Simulation summary

[PBEsol] CuAuF6 (space group No. 148): cell volume (hexagonal axes, 24 atoms) = 339.0 Å³, volume per atom = 14.12 Å³
[rev-vdW-DF2] ZrSSe (space group No. 186): unit-cell volume = 143.4 Å³, number of formula units Z = 2
[PET-OMat-S+D3(BJ) (machine-learned potential)] Bi4S4I3Cl (space group No. 8): unit cell volume = 748.3 Å³, number of atoms in the cell = 24
[LDA] Cd2SeTe (space group No. 156): volume of the conventional unit cell = 119.0 Å³, number of formula units Z = 1
[optB88-vdW] Hg2Pb4Se4TeS (space group No. 8): unit cell volume = 853.6 Å³, number of formula units Z = 2
[PET-MAD-S 1.6 (machine-learned potential)] Hf5BN4 (space group I4/m): unit cell volume = 242.2 Å³, number of atoms in the cell = 20, volume per atom = 12.11 Å³
[PBEsol] TaWN2 (space group P-6): unit cell volume (Z = 3) = 132.2 Å³, volume per atom = 11.02 Å³
[GFN1-xTB (tight binding)] Ge3Si (space group No. 156): cell volume = 189.8 Å³, number of atoms in the cell = 8, volume per atom = 23.72 Å³
[PBE+D3(BJ)] MoTaSe4 (space group No. 8): unit cell volume = 242.4 Å³, number of atoms in the cell = 12
[EAM (force field)] Ag2Pd3Mg (space group No. 164): unit-cell volume = 100.1 Å³, number of atoms in the cell = 6
[PBE] Ni2LaGe2 (space group No. 139): conventional cell volume (Z = 2) = 178.9 Å³, volume per atom = 17.89 Å³
[LDA] Sc4CSe2S (space group No. 119): cell volume (Z = 2) = 269.8 Å³
[r2SCAN+SOC] CuRu2Mo (space group No. 123): cell volume V (4 atoms) = 54.64 Å³
[r2SCAN+rVV10] AlInO2 (space group No. 8): unit cell volume = 261.0 Å³, number of formula units Z = 4, volume per atom = 16.32 Å³
[PBE] scheelite-type zirconium silicate: unit cell volume (Z = 4) = 241.8 Å³
[r2SCAN] AlBe2LiO4 (space group No. 156): volume of the conventional unit cell (Z = 1) = 59.52 Å³
[r2SCAN] Ca2Cu (space group C2/m): unit cell volume = 359.0 Å³, number of atoms in the cell = 12
[rVV10] C5H13N3O3 (space group P-1) (remark: doubtful: the cell isn't fully relaxed): conventional cell volume (48 atoms) = 422.5 Å³
[BEEF-vdW] cesium manganese bromide (space group No. 194): unit cell volume = 360.0 Å³, number of atoms in the cell = 10
[LDA] GaInN2 (space group No. 26): cell volume V = 104.9 Å³, number of formula units Z = 2
[r2SCAN] FeB-type HfSi (space group Pnma): unit-cell volume (Z = 4) = 135.4 Å³
[PBEsol] MoSi2C3 (space group P63mc): unit-cell volume (Z = 2) = 133.2 Å³, volume per atom = 11.10 Å³
[LDA] lithium fluoride: cell volume (8 atoms) = 61.89 Å³, volume per atom = 7.736 Å³
[PBEsol] In7As6Sb (space group No. 160): cell volume (hexagonal axes) = 1222 Å³, number of formula units Z = 3, volume per atom = 29.09 Å³